Task: estimate the r²SCAN result for scheelite-type YVO4 (I41/a).
Answer: phonon entropy at 50 K 4.8 J/(mol K), phonon entropy at 100 K 23.4 J/(mol K), phonon entropy at 200 K 69.0 J/(mol K), phonon entropy at 298 K 108.6 J/(mol K), phonon entropy at 600 K 196.2 J/(mol K) and phonon entropy at 1000 K 268.2 J/(mol K)